Simulation summary

We ran r2SCAN+rVV10 on a-Hf0.55Zr0.26Ti0.19O2 (remark: a learned potential made the glass) and found that its vibrational specific heat (harmonic, T = 100 K) is 0.137 kJ/(kg K), its vibrational specific heat (harmonic, T = 150 K) is 0.210 kJ/(kg K), its vibrational specific heat (harmonic, T = 200 K) is 0.269 kJ/(kg K), its vibrational specific heat (harmonic, T = 250 K) is 0.313 kJ/(kg K), its vibrational specific heat (harmonic, T = 300 K) is 0.345 kJ/(kg K) and its vibrational specific heat (harmonic, T = 400 K) is 0.386 kJ/(kg K).
When a-SiBaBYOxNy (Si:Ba:B:Y = 84:6:5:5, O:N = 78:22) is calculated with r2SCAN+rVV10 (remark: a learned potential made the glass), the vibrational specific heat (harmonic, T = 500 K) is 0.838 kJ/(kg K) and the vibrational specific heat (harmonic, T = 600 K) is 0.894 kJ/(kg K).
We ran r2SCAN+rVV10 on a-SiBaLaOxNy (Si:Ba:La = 61:26:13, O:N = 87:13) (remark: a learned potential made the glass) and found that its vibrational specific heat (harmonic, T = 500 K) is 0.560 kJ/(kg K) and its vibrational specific heat (harmonic, T = 600 K) is 0.588 kJ/(kg K).
When a-Hf0.82Sc0.13Mg0.05O1.885 is calculated with r2SCAN+rVV10 (remark: a learned potential made the glass), the vibrational specific heat (harmonic, T = 100 K) is 0.122 kJ/(kg K), the vibrational specific heat (harmonic, T = 150 K) is 0.184 kJ/(kg K), the vibrational specific heat (harmonic, T = 200 K) is 0.233 kJ/(kg K), the vibrational specific heat (harmonic, T = 250 K) is 0.270 kJ/(kg K), the vibrational specific heat (harmonic, T = 300 K) is 0.297 kJ/(kg K) and the vibrational specific heat (harmonic, T = 400 K) is 0.331 kJ/(kg K).
When a-Ge0.35As0.17Se0.48 is calculated with r2SCAN+rVV10 (remark: a learned potential made the glass), the vibrational specific heat (harmonic, T = 100 K) is 0.222 kJ/(kg K), the vibrational specific heat (harmonic, T = 150 K) is 0.269 kJ/(kg K), the vibrational specific heat (harmonic, T = 200 K) is 0.291 kJ/(kg K), the vibrational specific heat (harmonic, T = 250 K) is 0.303 kJ/(kg K), the vibrational specific heat (harmonic, T = 300 K) is 0.310 kJ/(kg K) and the vibrational specific heat (harmonic, T = 400 K) is 0.318 kJ/(kg K).
We ran r2SCAN+rVV10 on a-Ge0.44Si0.26Se0.3 (remark: a learned potential made the glass) and found that its vibrational specific heat (harmonic, T = 500 K) is 0.382 kJ/(kg K) and its vibrational specific heat (harmonic, T = 600 K) is 0.386 kJ/(kg K).
We ran r2SCAN+rVV10 on amorphous Al65Zr24Si11 oxide (remark: a learned potential made the glass) and found that its vibrational specific heat (harmonic, T = 500 K) is 0.808 kJ/(kg K) and its vibrational specific heat (harmonic, T = 600 K) is 0.848 kJ/(kg K).
When a-Ta0.72Ba0.28O2.08 is calculated with r2SCAN+rVV10 (remark: a learned potential made the glass), the vibrational specific heat (harmonic, T = 500 K) is 0.338 kJ/(kg K) and the vibrational specific heat (harmonic, T = 600 K) is 0.350 kJ/(kg K).
We ran r2SCAN+rVV10 on a-In0.54Sn0.25Zn0.21O1.52 (remark: a learned potential made the glass) and found that its vibrational specific heat (harmonic, T = 500 K) is 0.440 kJ/(kg K) and its vibrational specific heat (harmonic, T = 600 K) is 0.452 kJ/(kg K).
We ran r2SCAN+rVV10 on a-CH (atomic ratio C:H = 50:50, 2.273 g/cc) (remark: a learned potential made the glass; the glass is under strong stress) and found that its vibrational specific heat (harmonic, T = 100 K) is 0.132 kJ/(kg K), its vibrational specific heat (harmonic, T = 150 K) is 0.290 kJ/(kg K), its vibrational specific heat (harmonic, T = 200 K) is 0.473 kJ/(kg K), its vibrational specific heat (harmonic, T = 250 K) is 0.673 kJ/(kg K), its vibrational specific heat (harmonic, T = 300 K) is 0.886 kJ/(kg K) and its vibrational specific heat (harmonic, T = 400 K) is 1.31 kJ/(kg K).
When Co0.74Cr0.05B0.21 metallic glass is calculated with r2SCAN meta-GGA (remark: a learned potential made the glass), the vibrational specific heat (harmonic, T = 100 K) is 0.225 kJ/(kg K), the vibrational specific heat (harmonic, T = 150 K) is 0.322 kJ/(kg K), the vibrational specific heat (harmonic, T = 200 K) is 0.381 kJ/(kg K), the vibrational specific heat (harmonic, T = 250 K) is 0.418 kJ/(kg K), the vibrational specific heat (harmonic, T = 300 K) is 0.443 kJ/(kg K) and the vibrational specific heat (harmonic, T = 400 K) is 0.471 kJ/(kg K).
When Co0.81Sc0.12B0.07 metallic glass is calculated with r2SCAN meta-GGA (remark: a learned potential made the glass), the vibrational specific heat (harmonic, T = 500 K) is 0.446 kJ/(kg K) and the vibrational specific heat (harmonic, T = 600 K) is 0.451 kJ/(kg K).
When a-Hf0.31Nb0.25W0.23Zr0.21O2.355 is calculated with r2SCAN+rVV10 (remark: a learned potential made the glass; the cells have voids), the vibrational specific heat (harmonic, T = 500 K) is 0.415 kJ/(kg K) and the vibrational specific heat (harmonic, T = 600 K) is 0.431 kJ/(kg K).
When a-Hf0.7Ga0.3O1.85 is calculated with r2SCAN+rVV10 (remark: a learned potential made the glass), the vibrational specific heat (harmonic, T = 500 K) is 0.361 kJ/(kg K) and the vibrational specific heat (harmonic, T = 600 K) is 0.373 kJ/(kg K).
When amorphous Ge36Se64 is calculated with r2SCAN+rVV10 (remark: a learned potential made the glass), the vibrational specific heat (harmonic, T = 100 K) is 0.217 kJ/(kg K), the vibrational specific heat (harmonic, T = 150 K) is 0.263 kJ/(kg K), the vibrational specific heat (harmonic, T = 200 K) is 0.286 kJ/(kg K), the vibrational specific heat (harmonic, T = 250 K) is 0.299 kJ/(kg K), the vibrational specific heat (harmonic, T = 300 K) is 0.306 kJ/(kg K) and the vibrational specific heat (harmonic, T = 400 K) is 0.314 kJ/(kg K).
When a-Ge0.4Te0.53S0.07 is calculated with r2SCAN+rVV10 (remark: a learned potential made the glass), the vibrational specific heat (harmonic, T = 500 K) is 0.249 kJ/(kg K) and the vibrational specific heat (harmonic, T = 600 K) is 0.250 kJ/(kg K).